DFT (PBEsol) gives Cd7Sn (space group Fm-3m) (on the lattice of Ag7Sn) a lowest optical phonon at the zone centre (negative if imaginary) of 71.43 cm⁻¹.
EAM (force field) predicts that Co3Mo (space group I4/mmm) (using the MoPt3 cell parameters) has a lowest optical phonon at the zone centre (negative if imaginary) of 96.41 cm⁻¹.
DFT (PBEsol) predicts that AuCoIn (space group P3m1) has a lowest optical phonon at the zone centre (negative if imaginary) of 76.15 cm⁻¹.
r2SCAN meta-GGA predicts that Ga3InP2Sb2 (space group Pm) has a lowest optical phonon at the zone centre (negative if imaginary) of 24.10 cm⁻¹.
r2SCAN meta-GGA gives AgAl2CuO4 (space group P-6m2) (biaxially strained by +0.5% in the (0001) plane) a lowest optical phonon at the zone centre (negative if imaginary) of 61.56 cm⁻¹, a mean lattice thermal conductivity at 300 K of 37.64 W/(m K), a lattice thermal conductivity across the c axis at 300 K of 41.51 W/(m K), a lattice thermal conductivity along the c axis at 300 K of 29.91 W/(m K) and a mean lattice thermal conductivity at 300 K with a single isotope of each element of 38.05 W/(m K).
SOGGA predicts that AgFeIr2 (space group Fm-3m) has a lowest optical phonon at the zone centre (negative if imaginary) of 125.3 cm⁻¹.
DFT (PBEsol) gives C2GaInMn6 (space group Fm-3m) (-2% uniaxial strain parallel to [001]) a lowest optical phonon at the zone centre (negative if imaginary) of 105.5 cm⁻¹.
DFT (PBEsol) gives Ca2OS (space group R-3m) a lowest optical phonon at the zone centre (negative if imaginary) of 163.8 cm⁻¹, a mean electronic relative permittivity of 4.831, a mean lattice thermal conductivity at 300 K of 5.163 W/(m K), a lattice thermal conductivity across the c axis at 300 K of 4.419 W/(m K), a lattice thermal conductivity along the c axis at 300 K of 6.652 W/(m K) and a mean lattice thermal conductivity at 300 K with a single isotope of each element of 5.234 W/(m K).
DFT (PBEsol) gives BaLaCu2Zn2 (space group P-3m1) a lowest optical phonon at the zone centre (negative if imaginary) of 54.55 cm⁻¹, a resistivity from phonons at 300 K (in the basal plane) of 23.18 μΩ cm, a resistivity from phonons at 300 K (along c) of 62.60 μΩ cm, an electron-phonon coupling constant λ of 0.488 and an electrons' mean free path at 300 K of 5.307 nm.
DFT (PBEsol) gives Nb2MoAl (space group Ama2) a lowest optical phonon at the zone centre (negative if imaginary) of 25.10 cm⁻¹.
r2SCAN meta-GGA predicts that KNaBa2Br6 (space group R3) (-0.75% biaxial strain in the (0001) plane) has a lowest optical phonon at the zone centre (negative if imaginary) of 39.44 cm⁻¹, a mean electronic relative permittivity of 2.671, a long-wavelength refractive index (mean over directions) of 1.634 and a birefringence (extraordinary less ordinary index) of -0.007.
r2SCAN meta-GGA predicts that Ni4O8SiSn (space group F-43m) (pressurized to 2 GPa) has a lowest optical phonon at the zone centre (negative if imaginary) of 149.1 cm⁻¹.
DFT (PBEsol) gives BrCs3F2 (space group P-3m1) (biaxially strained by -1.5% in the (10-10) plane) a lowest optical phonon at the zone centre (negative if imaginary) of 38.43 cm⁻¹, a mean electronic relative permittivity of 2.635 and a long-wavelength refractive index (mean over directions) of 1.623.
r2SCAN meta-GGA predicts that HfZr5Rh4Cu2 (space group I4mm) (+4.5% biaxial strain in the (110) plane) has a lowest optical phonon at the zone centre (negative if imaginary) of 34.59 cm⁻¹.
HSE03 predicts that CrNTi (space group P4/nmm) has a lowest optical phonon at the zone centre (negative if imaginary) of 188.9 cm⁻¹.
SevenNet-0 (machine-learned potential) predicts that Ba2InO4 (space group I4/mmm) has a lowest optical phonon at the zone centre (negative if imaginary) of 72.57 cm⁻¹.